First-principles data

K<sub>2</sub>Sn<sub>2</sub>S<sub>5</sub> in C2/c, monoclinic
functional: r2SCAN+rVV10
total magnetic moment: 0.00 μB per formula unit